Computed values

At the r2SCAN, quasi-harmonic to first order, at constant pressure, with the electrons' part, if any level, Zn₂SiO₄ phase III shows a C_p(300 K) from r2SCAN of 123.2 J/(mol K). In the lab, Zn2SiO4 (willemite, R-3) shows a heat capacity of 123.34 J/(mol K) (298 K).

According to r2SCAN, quasi-harmonic to first order, at constant pressure, with the electrons' part, if any, CrVO4-type InVO₄ has a C_p(300 K) from r2SCAN of 110.4 J/(mol K).

According to r2SCAN, quasi-harmonic to first order, at constant pressure, with the electrons' part, if any, MgMnNi₄Ge₂ in Fd3̄m has a C_p(300 K) from r2SCAN of 196.0 J/(mol K).

At the r2SCAN, quasi-harmonic to first order, at constant pressure, with the electrons' part, if any level, Sr₃Ga₃N₅ in P1̄ shows a C_p(300 K) from r2SCAN of 226 J/(mol K).

According to r2SCAN, quasi-harmonic to first order, at constant pressure, with the electrons' part, if any, V₈O in P4₂/mnm has a C_p(300 K) from r2SCAN of 202.5 J/(mol K).

According to r2SCAN, quasi-harmonic to first order, at constant pressure, with the electrons' part, if any, BaCu₂SnSe₄ in Ama2 has a C_p(300 K) from r2SCAN of 196.0 J/(mol K).

According to r2SCAN, quasi-harmonic to first order, at constant pressure, with the electrons' part, if any, MgGaAlO4 in P4122 has a C_p(300 K) from r2SCAN of 121.1 J/(mol K).

According to r2SCAN, quasi-harmonic to first order, at constant pressure, with the electrons' part, if any, CsCl-type IrAl has a C_p(300 K) from r2SCAN of 45.4 J/(mol K).